| crystal | symmetry | system | method | effective mass of electrons [m_e] |
|---|---|---|---|---|
| hexagonal ordered Mg₀.₅Zn₀.₅O | P6̄m2 | -1% equibiaxial strain in (0001) | DFT-PBE | 0.25 |